TlPrTe$_{2}$ (No. 166) was studied in r2SCAN+rVV10, where its n(Tl 6s) per atom summed over filled states equals 1.9, its thallium 6s band centre (filled states only, valence band top at zero) equals -5.22 eV, its n(Tl 6p) per atom summed over filled states equals 1.0, its n(Pr 5d) per atom summed over filled states equals 1.9, its n(Te 5s) per atom summed over filled states equals 1.7 and its tellurium 5s band centre (filled states only, valence band top at zero) equals -10.97 eV. β′-lithium nickel phosphate was studied in r2SCAN+U, where its electron effective mass m$_{n}$* (density of states) equals 8.9 m_e, its effective density of states in the conduction band at room temperature equals 6.7e+20 cm^-3, its energy separation to the next conduction band of the same spin equals 0.00 eV, its hole effective mass equals 1.7 m_e, its density of states effective mass of holes equals 1.8 m_e and its effective density of states in the valence band at room temperature equals 6e+19 cm^-3. BiMg2FeO6 (R3) (at 600 K) was studied in r2SCAN+U, where its ω at 50% κ$_{ph}$ accumulation (100 nm grains) equals 74 cm⁻¹ and its ω at 90% κ$_{ph}$ accumulation (100 nm grains) equals 196 cm⁻¹. amorphous Hf70Sr19Zr11 oxide was studied in r2SCAN+rVV10 (remark: a learned potential made the glass), where its harmonic c$_{V}$ at 500 K equals 0.350 kJ/(kg K) and its harmonic c$_{V}$ at 600 K equals 0.361 kJ/(kg K).